At the PBE level, Ga₃InAs₂Sb₂ (Fmm2, no. 42) shows a volume of the unit cell of 904.1 Å³, a number of formula units Z of 4 and a volume per atom of 28.25 Å³.
At the SevenNet-0 (machine-learned potential) level, Na₆O₂ClBr (P4/mmm, no. 123) shows a volume of the unit cell of 191.1 Å³ and a number of formula units Z of 1.